CaAs$_2$S$_4$ (P1, No. 1) by r²SCAN and r²SCAN+rVV10 -> largest Pockels coefficient 25.3 pm/V, largest n3r 631 pm/V, largest n3r over the permittivity along the field 34.7 pm/V
perovskite PbRuO3 (Pnma) by r2SCAN -> magnetisation 0.38 T, spin polarisation at Fermi level -96 %
SnCaSe$_3$ (R$\bar{3}$, No. 148), at a temperature of 600 K by r²SCAN+rVV10 -> frequency below which heat is carried in 100 nm grains (50%) 41 cm-1, frequency below which heat is carried in 100 nm grains (90%) 139 cm-1
C$_{10}$H$_8$Cl$_2$N$_2$OPb (C2, No. 5) by r²SCAN+rVV10 -> electron mass within layers 5.6 m_e, electron density of states mass 4.8 m_e, effective density of conduction states at 300 K 2.6e+20 per cm³, distance to the next conduction band 0.03 eV, hole mass 13 m_e, hole mass within layers 8.5 m_e
CuCoMg$_4$La$_2$ (Amm2, No. 38) by r2SCAN -> plasma frequency 2.25 eV, rms Fermi velocity 2.92 ×10⁵ m/s, resistivity times mean free path 31.0 ×10⁻¹⁶ Ω m², lowest plasma frequency 1.75 eV, highest plasma frequency 2.46 eV, resistivity times mean free path along best axis 25.1 ×10⁻¹⁶ Ω m²
AlIn$_2$FeO$_6$ (R3, No. 146), at a temperature of 600 K by r²SCAN+U -> lattice thermal conductivity within one 100 nm grain (a) 3.5 W/(m K), lattice thermal conductivity within one 100 nm grain (b) 3.5 W/(m K), lattice thermal conductivity within one 100 nm grain (c) 3.4 W/(m K)
V$_6$MgGe$_6$ (P6/mmm, No. 191) by r2SCAN -> states at the Fermi level per eV per atom of its element (V 3d) 0.74, states at the Fermi level per eV per atom of its element (Ge 4s) 0.010, states at the Fermi level per eV per atom of its element (Ge 4p) 0.099
monolayer SnO/Mo(100) interface by r²SCAN+rVV10 with HSE06 band edges (remark: the sheet didn't stay whole; this method failed a lab check: a barrier's change between two contacts, against spectra) -> electron barrier 2.076 eV, hole barrier 1.913 eV
GaAgLaCa (F$\bar{4}$3m, No. 216), with the lattice vectors of CaLaCuGa by WC -> density of states within about 0.2 eV of the Fermi level 0.667 states/eV per atom, mean Fermi velocity 4.453 10⁵ m/s
ZnBe2Te3 (Imm2) by r2SCAN -> volume 24.5 Å³/atom
SnNi$_4$Hf (F$\bar{4}$3m, No. 216) by HSE06 -> calculated band gap 0.00 eV
Pd4PtBi (C2/m) by r2SCAN -> states at the Fermi level 0.52 per eV per atom
Al$_6$AuSr (P4/mmm, No. 123) by r2SCAN -> shear modulus 44.3 GPa, Young's modulus 111 GPa, Poisson ratio 0.26, density 4.54 g/cm³, hydrostatic bulk modulus 75.7 GPa, universal anisotropy index 0.45
Ga$_4$Ru$_5$Cr (P4/mmm, No. 123) by r2SCAN -> mean Bader charge (Cr) 0.90 e, mean Bader charge (Ru) -0.62 e, mean Bader charge (Ga) 0.54 e
Sc$_5$MgN$_6$ (C2/m, No. 12) by r2SCAN -> interband ε2 (0.5 eV) 15, interband ε2 (0.75 eV) 22, interband ε2 (1 eV) 6.6, interband ε2 (1.25 eV) 3.7, interband ε2 (1.5 eV) 2.1, interband ε2 (2 eV) 1.5
Ba2MnF6 (I4/mmm) by r²SCAN+U -> Neel temperature 41 K, mean field temperature 102 K, Curie Weiss temperature -105 K, magnon bandwidth 10 meV, fastest magnon speed 4.7 km/s
Mn2VGe (Fm-3m) by r²SCAN+rVV10 -> net moment 1.23 μB/atom
C8H6Br2CdN4 (Cmcm) by HSE06 -> calculated least direct gap 2.79 eV, calculated band gap with spin-orbit coupling 2.74 eV
CeY3N4 (Cmmm) by r2SCAN -> mean Bader charge (Ce) 1.83 e, mean Bader charge (Y) 1.94 e, mean Bader charge (N) -1.91 e
RhNi$_3$V (Cm, No. 8) by r2SCAN -> log moment slope with log volume 3.07, hydrostatic bulk modulus 232 GPa
Al$_2$Ga$_4$HgAgY$_2$ (C222, No. 21) by WC -> density of states within about 0.4 eV of the Fermi level 0.290 states/eV per atom
K$_2$Sb$_2$Se$_3$S (P1, No. 1) by r²SCAN+rVV10 -> shear modulus 8.1 GPa, Young's modulus 21.4 GPa, Poisson ratio 0.31, density 3.91 g/cm³, hydrostatic bulk modulus 17.7 GPa, universal anisotropy index 6.3
AuCsSeS$_2$ (C2/c, No. 15) by r²SCAN+rVV10 -> field gradient Vzz (S) 20.8 ×10²¹ V/m², field gradient's asymmetry (S) 0.65, quadrupole coupling size (S) 34.9 MHz, highest NQR line (S) 18.6 MHz
AuV$_{12}$Ge$_3$ (Pmmm, No. 47) by r2SCAN -> mean Bader basin volume (V) 11.8 Å³, mean Bader basin volume (Au) 22.1 Å³, mean Bader basin volume (Ge) 18.6 Å³
BiTeSe4 (P2/m) by r²SCAN+D3(BJ) -> lattice constant a 6.551 Å, lattice constant b 3.936 Å, lattice constant c 6.880 Å, density 6.545 g/cm³, mean distance to the nearest neighbour 2.815 Å, β of the conventional cell 111.1 °
BiSbTeSe$_2$ (R3m, No. 160) by r²SCAN with spin–orbit coupling -> r2SCAN gap with the coupling 0.00 eV; vs experimental value: BiSbTeSe2 (phase not stated): band gap = 0.3 eV (single crystal, approximate, bulk gap of topological insulator)
Sc3P2Se (P-3m1) by r2SCAN -> absorption of a small sphere in water (400 to 700 nm) 11 μm²/μm³, absorption of a small sphere in water (700 to 1350 nm) 12 μm²/μm³
Nb$_2$Mg$_3$O$_8$ (C2/m, No. 12), [100] axis strained uniaxially by -1% by HSE06+BSE -> binding energy of the lowest direct exciton 1.687 eV, energy of the lowest bright exciton 4.707 eV, onset of strong absorption (10 per μm) 5.257 eV, reflectance at 589 nm 10.69 %, refractive index at 589 nm 1.972
SrI2 (Pnma) by r²SCAN and r²SCAN+rVV10 -> static permittivity 6.5
D022 NbAl3 (I4/mmm) by LAK -> calculated band gap 0.00 eV; vs experimental value: NbAl3 (tI8 (Al3Ti type), I4/mmm): band gap = 0 eV (a metal, no gap)
ZrHgF$_6$ (Fm$\bar{3}$m, No. 225) by r2SCAN -> electron density of states mass 1.8 m_e, effective density of conduction states at 300 K 6e+19 per cm³, distance to the next conduction band 2.23 eV, hole mass 1.2 m_e, hole density of states mass 11 m_e, effective density of valence states at 300 K 9.3e+20 per cm³
ZnFe$_2$W (Fm$\bar{3}$m, No. 225) by r2SCAN -> elastic constant (C11) 260 GPa, elastic constant (C12) 142 GPa, elastic constant (C44) 145 GPa